compound, symmetry, system, method, remark, result
HfZrO₄, #7, "W–Y defect pair (W_Hf–Y_Hf), an ordered alloy", r2SCAN meta-GGA, some electrons of W_Hf–Y_Hf(-4) may be the host's own; some electrons of W_Hf(-3) may be the host's own, binding energy of the complex (positive means attraction) for (W_Hf–Y_Hf)⁻⁴ formed from W_Hf⁻³ + Y_Hf⁻¹ -0.20 eV
monoclinic ZrO₂, #14, Hf–Ti defect pair (Hf_Zr–Ti_Zr), HSE06 hybrid DFT, the host may rearrange around Ti_Zr(+2), binding energy of the complex (positive means attraction) for Fermi level at the host's own trapped hole's level -0.15 eV
InGaZnO4, P2/m, "Al on Zn's site next to N on O's site, an ordered alloy", r2SCAN meta-GGA, -, binding energy of the complex (positive means attraction) for (Al_Zn–N_O)⁺¹ formed from Al_Zn⁺¹ + N_O⁰ -0.05 eV; binding energy of the complex (positive means attraction) for (Al_Zn–N_O)⁰ formed from Al_Zn⁺¹ + N_O⁻¹ 0.75 eV
4H-SiC, -, Cl–Ti defect pair (Cl_C–Ti_Si), r2SCAN meta-GGA, -, binding energy of the complex (positive means attraction) for (Cl_C–Ti_Si)⁺³ formed from Cl_C⁺³ + Ti_Si⁰ 1.18 eV; binding energy of the complex (positive means attraction) for (Cl_C–Ti_Si)⁺² formed from Cl_C⁺² + Ti_Si⁰ 1.20 eV; binding energy of the complex (positive means attraction) for (Cl_C–Ti_Si)⁺¹ formed from Cl_C⁺¹ + Ti_Si⁰ 1.21 eV; binding energy of the complex (positive means attraction) for (Cl_C–Ti_Si)⁰ formed from Cl_C⁰ + Ti_Si⁰ 1.01 eV; binding energy of the complex (positive means attraction) for (Cl_C–Ti_Si)⁻¹ formed from Cl_C⁻¹ + Ti_Si⁰ 0.86 eV
GaN, -, C–Sc defect pair (C_N–Sc_Ga), r2SCAN meta-GGA, -, binding energy of the complex (positive means attraction) for (C_N–Sc_Ga)⁰ formed from C_N⁰ + Sc_Ga⁰ 0.08 eV; binding energy of the complex (positive means attraction) for (C_N–Sc_Ga)⁻¹ formed from C_N⁻¹ + Sc_Ga⁰ -0.46 eV
β-Ga₂O₃, -, F–F defect pair (F_O–F_O), HSE06 hybrid DFT, -, binding energy of the complex (positive means attraction) for (F_O–F_O)⁺² formed from F_O⁺¹ + F_O⁺¹ -0.26 eV
θ-Al2O3, C2/m, Hf on Al's site next to Hf on Al's site, HSE06 hybrid DFT, the host may rearrange around Hf_Al–Hf_Al(-2), "binding energy of the complex (positive means attraction) for n-type limit, EF = Ec 0.74 eV"
zinc-blende ZnS, F-43m, Cl on S's site next to Cl on S's site, HSE06 hybrid DFT, the host may rearrange around Cl_S–Cl_S(0), "binding energy of the complex (positive means attraction) for n-type limit, EF = Ec 0.96 eV; binding energy of the complex (positive means attraction) for neutral pair from neutral constituents 0.96 eV"
tetragonal GeO₂, -, As–vacancy defect pair (As_Ge–Va_O), HSE06 hybrid DFT, -, "binding energy of the complex (positive means attraction) for p-type limit, EF = Ev -0.80 eV; binding energy of the complex (positive means attraction) for EF = Ev + Eg/2 -0.05 eV; binding energy of the complex (positive means attraction) for n-type limit, EF = Ec 1.43 eV; binding energy of the complex (positive means attraction) for neutral pair from neutral constituents 1.54 eV"
bixbyite In2O3, Ia-3, Zn on In's site next to a vacancy of In, PBE0, -, binding energy of the complex (positive means attraction) for (Zn_In–Va_In)⁻¹ formed from Zn_In⁻¹ + Va_In⁰ 0.50 eV
C-type Y₂O₃, -, Ge–Ge defect pair (Ge_Y–Ge_Y), HSE06 hybrid DFT, some electrons of Ge_Y–Ge_Y(-4) may be the host's own; the host may rearrange around Ge_Y–Ge_Y(-4); some electrons of Ge_Y(-2) may be the host's own, binding energy of the complex (positive means attraction) for (Ge_Y–Ge_Y)⁻⁴ formed from Ge_Y⁻² + Ge_Y⁻² 0.00 eV
HfO₂, #29, Mg–Sc defect pair (Mg_Hf–Sc_Hf), HSE06 hybrid DFT, the host may rearrange around Mg_Hf–Sc_Hf(+1); the host may rearrange around Mg_Hf(+1), binding energy of the complex (positive means attraction) for (Mg_Hf–Sc_Hf)⁺¹ formed from Mg_Hf⁺¹ + Sc_Hf⁰ 0.71 eV